{"compound": "S3 Ta1 Tl1", "space_group": "Pnma, #62", "system": "(1 0 1) slab, Tl (out of TlS₂) termination above S, Tl, 2 S (out of TlS₂) and Ta, from the bulk band edges", "method": "HSE06 hybrid DFT", "surface EA [eV]": 3.7}
{"compound": "Se2 Tl1 Tm1", "space_group": "R-3m, #166", "system": "(0001) slab, half a plane of Tl termination above Se, from the bulk band edges", "method": "r2SCAN+rVV10", "remark": "4f levels left out", "surface EA [eV]": 2.3}
{"compound": "Cs2ReFBr5", "space_group": "I4mm", "system": "(100) surface, 14.9 Å film", "method": "HSE06 hybrid DFT", "remark": "not the ground state", "surface EA [eV]": 4.0}
{"compound": "Bi14 Mo5 O36", "space_group": "C2, #5", "system": "(1 0 0) slab, O termination above Bi, from the bulk band edges", "method": "r2SCAN meta-GGA", "surface EA [eV]": 3.6}
{"compound": "spinel MnSc₂Se₄", "system": "(1 0 0) slab, half a plane of Mn termination above Sc₂Se₄, from the bulk band edges", "method": "r2SCAN meta-GGA", "surface EA [eV]": 4.4}
{"compound": "Hg3Zn2Te5", "space_group": "I-4m2", "system": "(100) surface, 8.9 Å film", "method": "rMS-RPBEl", "surface EA [eV]": 3.9}
{"compound": "copper metavanadate (CuV₂O₆)", "space_group": "P-1, #2", "system": "(1 0 1) slab, O termination above 2 O, from the bulk band edges", "method": "r2SCAN meta-GGA", "surface EA [eV]": 6.1}
{"compound": "BaAuSbSe3", "space_group": "P21/m", "system": "(010) surface, 6.1 Å film", "method": "HISS+SOC", "remark": "doubtful: this k-mesh is coarse for a metal", "surface EA [eV]": 3.6}
{"compound": "Bi1 Ca2 Sb1", "space_group": "R3m, #160", "system": "(11-20) slab, 9.8 Å film", "method": "HSE06 hybrid DFT", "surface EA [eV]": 3.8}
{"compound": "BaLa2NiO5", "space_group": "Immm", "system": "(010) surface, ending in 2 O over BaLa2NiO, from the bulk band edges", "method": "r2SCAN+U", "surface EA [eV]": 2.6}
{"compound": "Ce1 Cu2 Li1 P2", "space_group": "P-3m1, #164", "system": "(11-20) slab, 4.0 Å film", "method": "r2SCAN meta-GGA", "surface EA [eV]": 3.0}
{"compound": "As2 Cs4 Mn1 S8", "space_group": "P-1, #2", "system": "(0 0 1) slab, Cs termination above 2 S, from the bulk band edges", "method": "HSE06 hybrid DFT", "surface EA [eV]": 1.2}